First-principles data

| formula | symmetry | theory | volume of the conventional unit cell [Å³] | number of formula units Z | volume per atom [Å³] |
|---|---|---|---|---|---|
| WCoPtNi | P-1 | r2SCAN meta-GGA | 51.14 | 1 | 12.79 |